First-principles data

Tl2O (P-3m1) by DFT-r2SCAN => electronic permittivity by r2SCAN 12.99
radium zinc phosphide (RaZn2P2) (P-3m1, trigonal) by DFT-r2SCAN => electronic permittivity by r2SCAN 10.67
thallium aluminum oxide (TlAlO2) (R32, rhombohedral) by DFT-r2SCAN => electronic permittivity by r2SCAN 4.91
TiLaBO5 (P3_1, trigonal) by DFT-r2SCAN => electronic permittivity by r2SCAN 4.15
Na3BP2 (R-3c, rhombohedral) by DFT-r2SCAN => electronic permittivity by r2SCAN 4.84
Zn2P3Cl (C2/c) by DFT-r2SCAN => electronic permittivity by r2SCAN 7.73
RbYS2 (R3m) by DFT-r2SCAN => electronic permittivity by r2SCAN 4.38
Be3H4ClF (P1, triclinic) by DFT-r2SCAN => electronic permittivity by r2SCAN 2.43
strontium calcium rhodium hydride (SrCaRhH5) (Imm2, orthorhombic) by DFT-r2SCAN => electronic permittivity by r2SCAN 6.47
Hf4Ta2O13 (P-1) by DFT-r2SCAN => electronic permittivity by r2SCAN 5.13
thenardite-type cadmium orthosilicate by DFT-r2SCAN => electronic permittivity by r2SCAN 3.66
CdLaAsO (P4/nmm, tetragonal) by DFT-r2SCAN => electronic permittivity by r2SCAN 9.11
ordered Rb0.5Na0.5Br (R-3m, rhombohedral) by DFT-r2SCAN => electronic permittivity by r2SCAN 2.62
silver cadmium aluminum telluride (AgCd2AlTe4) (I-42m, tetragonal) by DFT-r2SCAN => electronic permittivity by r2SCAN 7.53
cesium niobium tungsten oxide (CsNbWO6) (Ima2, orthorhombic) by DFT-r2SCAN => electronic permittivity by r2SCAN 4.70
RbHS (P21/m) by DFT-r2SCAN => electronic permittivity by r2SCAN 2.70
hexagonal lanthanum bromide (P6_3/m, hexagonal) by DFT-r2SCAN => electronic permittivity by r2SCAN 4.20
HgAl2S4 (Fd-3m) by DFT-r2SCAN => electronic permittivity by r2SCAN 6.77
sodium lithium gold oxide (Na2Li3AuO4) (C2/m, monoclinic) by DFT-r2SCAN => electronic permittivity by r2SCAN 3.37
rubidium yttrium chloride (Rb3YCl6) (R-3c, rhombohedral) by DFT-r2SCAN => electronic permittivity by r2SCAN 2.31
Sr2MgO2F2 (I4/mmm) by DFT-r2SCAN => electronic permittivity by r2SCAN 2.99
barium indium tantalate (Fm-3m, cubic) by DFT-r2SCAN => electronic permittivity by r2SCAN 4.34
tribarium silicate (I4/mcm, tetragonal) by DFT-r2SCAN => electronic permittivity by r2SCAN 3.56
RbP3O8 (P1, triclinic) by DFT-r2SCAN => electronic permittivity by r2SCAN 2.03
BeSiO3 (Aem2, orthorhombic) by DFT-r2SCAN => electronic permittivity by r2SCAN 2.53
rubidium sodium arsenide (Rb2NaAs) (Cmcm, orthorhombic) by DFT-r2SCAN => electronic permittivity by r2SCAN 7.01
NaN3 (R-3m) by DFT-r2SCAN => electronic permittivity by r2SCAN 2.29 [experiment: electronic permittivity 2.2]
elpasolite Cs2NaScF6 (Fm-3m) by DFT-r2SCAN => electronic permittivity by r2SCAN 2.32
sodium tetrafluoroaurate (P4/mcc, tetragonal) by DFT-r2SCAN => electronic permittivity by r2SCAN 2.54
cesium sodium gallium antimonide (Cs2NaGaSb2) (Ibam, orthorhombic) by DFT-r2SCAN => electronic permittivity by r2SCAN 7.28
cesium lanthanum double tungstate (I-4, tetragonal) by DFT-r2SCAN => electronic permittivity by r2SCAN 3.57
ordered CsHg0.5Zn0.5F3 (R-3m, rhombohedral) by DFT-r2SCAN => electronic permittivity by r2SCAN 2.64